First-principles data

Crystal; Symmetry; Method; Result
C₇RuW₆; R3m, #160; DFT (r2SCAN); "unit cell volume (hexagonal axes, 42 atoms) 443.5 Å³; volume per atom 10.56 Å³"
Ge₂O₅Y₂; P3̄m1, #164; r²SCAN+rVV10; "unit cell volume (9 atoms) 130.7 Å³; volume per atom 14.53 Å³"